Simulation summary

crystal & symmetry & method & shortest phase-matched harmonic [nm] & birefringence at 1064 nm \\
\hline
CsPbCO3F & P-6m2 & crystal optics for second-harmonic generation (r2SCAN's bands, shifted to HSE06's gap) & 304 & 0.129 \\